Computed values

With HSE06, we obtain for the (011) surface of K3AsS4 (space group Pnma) (ending in S over KS, from the bulk band edges) a surface EA of 2.49 eV.
Calculations on a (100)-oriented potassium persulfate surface (space group P-1) (outermost layer K, subsurface O, from the bulk band edges) with HSE06 yield a surface EA of 1.61 eV.
Calculations on the (001) surface of SrTi2O5 (space group Cmcm) (ending in half a plane of SrO over O, from the bulk band edges) with HSE06 yield a surface EA of 1.78 eV.
With r2SCAN+rVV10, we obtain for a (110)-oriented MgCd3Se4 surface (space group P-43m) (outermost layer MgCdSe2, subsurface Cd2Se2, from the bulk band edges) a surface EA of 4.57 eV.
With r2SCAN+rVV10, we obtain for a (210)-oriented GaAl3Sb4 surface (space group P-43m) (outermost layer a half-occupied layer of GaAl, subsurface 2 Sb, from the bulk band edges) a surface EA of 4.10 eV.
Calculations on a (12-1)-oriented Ca2MnTaO6 surface (space group P2_1/m) (outermost layer a half-occupied layer of O, subsurface a half-occupied layer of O and 2 O, from the bulk band edges) with r2SCAN+U yield a surface EA of 4.98 eV.
With HSE06, we obtain for a (001)-oriented C18H30CdN4O6S2 surface (space group P-1) (outermost layer H, subsurface 2 H, OH, H and C2H2, from the bulk band edges) a surface EA of 2.26 eV.
Calculations on a (010)-oriented Cu6Zn3Sn3Se4S8 surface (space group Cm) (outermost layer Cu4S4 (out of Cu6S6), subsurface Zn3Sn3Se4S2, from the bulk band edges) with HSE06 yield a surface EA of 4.88 eV.
With SCAN+rVV10, we obtain for the (110) surface of Pb5S4Se (space group I4/m) (13.3 Å film) a surface EA of 3.42 eV.
With HISS, we obtain for the (010) surface of Mg3S2Se (space group Immm) (10.6 Å film) a surface EA of 2.30 eV.
With r2SCAN, we obtain for a (10-2)-oriented Y4Zr3O12 surface (space group P1) (outermost layer 2 O, subsurface 4 O, from the bulk band edges) a surface EA of 1.76 eV.
With optB86b-vdW, we obtain for a 2D form of TiGeTe6 (space group C2/m) (1L) a surface EA of 4.54 eV.
Calculations on a (110)-oriented Mg2CdSeS2 surface (space group Cmc2_1) (outermost layer MgS, subsurface CdSe, from the bulk band edges) with r2SCAN+rVV10 yield a surface EA of 3.81 eV.
Calculations on a (100)-oriented CdZnSe2 surface (space group P-4m2) (outermost layer ZnSe, subsurface CdSe, from the bulk band edges) with r2SCAN+rVV10 yield a surface EA of 4.66 eV.
Calculations on a (11-20)-oriented barium oxide surface (space group P6_3/mmc) (outermost layer BaO, subsurface BaO, from the bulk band edges) with r2SCAN+rVV10 yield a surface EA of 0.46 eV. In experiments on BaO (Fm-3m), the surface electron affinity is 0.6 eV (approximate, oxide cathode, photoemission and absorption thresholds).
With r2SCAN, we obtain for a (011)-oriented LaCuTeS surface (space group P2_1/c) (outermost layer Cu, subsurface Te, from the bulk band edges) a surface EA of 3.70 eV.
Calculations on a (101)-oriented Sr2Ca2P2O surface (space group I4/mmm) (outermost layer a half-occupied layer of CaO, subsurface Sr, from the bulk band edges) with HSE06 yield a surface EA of 0.95 eV.
Calculations on the (001) surface of Sr3SbP (space group Pnma) (ending in 2 Sr over Sr, from the bulk band edges) with HSE06 yield a surface EA of 1.63 eV.
Calculations on the (130) surface of Ba2ZnBi2 (space group Ibam) (ending in Ba over Bi and BaBi, from the bulk band edges) with r2SCAN+rVV10 yield a surface EA of 2.39 eV.
Calculations on a (010)-oriented calcium metaniobate surface (space group C2/m) (film thickness 3.8 Å) with r2SCAN+D3(BJ)-ATM yield a surface EA of 3.63 eV.
Calculations on a (101)-oriented Cu2GaAlTe4 surface (space group I-4) (outermost layer Cu, subsurface Te, Cu, Te and Ga, from the bulk band edges) with r2SCAN+rVV10 yield a surface EA of 3.84 eV.
With r2SCAN, we obtain for a (10-10)-oriented RbScCr2O8 surface (space group P-3m1) (outermost layer O (out of CrO2), subsurface CrO (out of CrO2) and 2 O, from the bulk band edges) a surface EA of 6.39 eV.
With r2SCAN, we obtain for a (001)-oriented pyrite-type iron ditelluride surface (space group Pa-3) (film thickness 9.3 Å) a surface EA of 4.27 eV.
Calculations on a (11-20)-oriented BaCa6O(PO4)4 surface (space group R-3m) (outermost layer 2 Ca, subsurface 4 O, from the bulk band edges) with r2SCAN yield a surface EA of -0.69 eV.